DFT-r2SCAN run on Lu2O2Te (P-3m1) finished: net magnetic moment = 0.00 μB/formula unit
r2SCAN+U+rVV10 run on BiCuNi2O6 (P21/c) finished: net magnetic moment = 1.0 μB/formula unit
DFT-r2SCAN run on Mo3N4 (P-31m) (remark: the magnetic order is undecided) finished: net magnetic moment = 0.26 μB/formula unit
r2SCAN+rVV10 run on AlTlSe2 (I4/mcm) finished: net magnetic moment = 0.00 μB/formula unit
r2SCAN+rVV10 run on Sn4Te3S (P2/c) finished: net magnetic moment = 0.00 μB/formula unit
WC run on Ni2Co4FeMn (P3m1) (remark: another spin order may be lower) finished: net magnetic moment = 8.60 μB/formula unit
r2SCAN+rVV10 run on Eu2SiSe4 (P21/m) (remark: the magnetic order is undecided) finished: net magnetic moment = 14.0 μB/formula unit
DFT-r2SCAN run on Hf3NaN4 (R-3m) finished: net magnetic moment = 0.00 μB/formula unit